DFT results

At the DFT (PBEsol) level, tetragonal Hf<sub>2</sub>Nb<sub>2</sub>In [I4/mmm, tetragonal] shows a volume of the conventional unit cell (10 atoms) of 197.1 Å³.
According to r2SCAN+rVV10, orthorhombic Bi<sub>2</sub>WO<sub>6</sub> (bismuth tungsten oxide) [Aea2, orthorhombic] has a unit cell volume of 490.3 Å³ and a number of formula units Z of 4.
According to DFT (PBE), tetragonal NaIn<sub>2</sub>Pb [P4/mmm, tetragonal] has a cell volume V of 110.9 Å³ and a number of formula units Z of 1.
At the r2SCAN meta-GGA level, Ba2AgAu [Amm2] shows a cell volume V (Z = 2) of 279.3 Å³.
At the PET-OMat-S (machine-learned potential) level, omega-phase columbium shows a unit cell volume (3 atoms) of 56.13 Å³.
At the r2SCAN meta-GGA level, tetragonal BaSrCa<sub>2</sub>Li [P4/mmm, tetragonal] shows a unit cell volume (5 atoms) of 241.3 Å³.
At the PBE0 level, orthorhombic Cs<sub>2</sub>MgGe<sub>3</sub>Se<sub>8</sub> [P2<sub>1</sub>2<sub>1</sub>2<sub>1</sub>, orthorhombic] shows a conventional cell volume of 1914 Å³ and a number of formula units Z of 4.
At the r2SCAN meta-GGA level, trigonal CGe<sub>9</sub>Si<sub>2</sub> [P3m1, trigonal] shows a unit cell volume of 246.3 Å³, a number of atoms in the cell of 12 and a volume per atom of 20.53 Å³.
At the PET-OMat-S+D3(BJ) (machine-learned potential) level, triclinic Hf1 S6 Sn1 Ti1 [P1, triclinic] shows a unit cell volume of 188.7 Å³ and a number of atoms in the cell of 9.
At the r2SCAN meta-GGA level, tetragonal Ga<sub>4</sub>Al<sub>2</sub>Sb<sub>3</sub>As<sub>3</sub> [P-4m2, tetragonal] shows a cell volume V (Z = 1) of 310.1 Å³.
According to PBE+D3(BJ), cristobalite-type boron arsenate has a cell volume V of 138.7 Å³ and a number of atoms in the cell of 12.
According to r2SCAN meta-GGA, Ba3SrCo2Pd2N2 [Fmmm] has a cell volume V of 888.8 Å³ and a number of formula units Z of 4.
According to MEAM (force field), tetragonal Co<sub>6</sub>Pd [I4/mmm, tetragonal] has a cell volume V (Z = 2) of 162.9 Å³.
At the DFT-LDA level, r-boron nitride [R3m, rhombohedral] shows a unit cell volume (hexagonal axes) of 51.92 Å³ and a number of formula units Z of 3.
At the PET-OMAD-S (machine-learned potential) level, tetragonal GeSc<sub>2</sub>Se<sub>4</sub> [I-4m2, tetragonal] shows a unit cell volume (Z = 2) of 318.0 Å³.
At the r2SCAN meta-GGA level, CdSiAsP [Cc] shows a cell volume V (16 atoms) of 360.5 Å³.